Calculated properties

Compound & Space group & Functional & Unit cell volume (Z = 2) [Å³] \\
\hline
Rb4PbMg3F12 & Im-3m & r2SCAN & 613.6 \\